{"compound": "cubic double perovskite strontium aluminum niobate", "method": "PET-OMat-S (machine-learned potential)", "unit cell volume [Å³]": 489.6, "number of formula units Z": 4}
{"compound": "orthorhombic TaIrSi", "space_group": "Pnma", "method": "HSE", "volume of the unit cell [Å³]": 174.9, "number of atoms in the cell": 12, "volume per atom [Å³]": 14.57}
{"compound": "ZrNb3Al2C2", "space_group": "P3m1", "method": "r²SCAN", "cell volume V (Z = 1) [Å³]": 121.3}
{"compound": "monoclinic MgBe2Te3", "space_group": "Cc", "method": "PET-OMat-S+D3(BJ) (machine-learned potential)", "cell volume [Å³]": 602.6, "number of formula units Z": 4}
{"compound": "tetragonal DyFe9Pb2", "space_group": "P4/mbm", "method": "GGA-PBE", "volume of the conventional unit cell (24 atoms) [Å³]": 363.6}
{"compound": "monoclinic Sr2ZrRuO6", "space_group": "C2/m", "method": "GGA-PBE", "unit cell volume [Å³]": 267.0, "number of formula units Z": 2}
{"compound": "α-titanium", "method": "DFT-LDA", "unit cell volume [Å³]": 32.28, "number of atoms in the cell": 2}
{"compound": "Cr5Mn2Fe", "space_group": "P4/mmm", "method": "r²SCAN", "cell volume (8 atoms) [Å³]": 103.8, "volume per atom [Å³]": 12.97}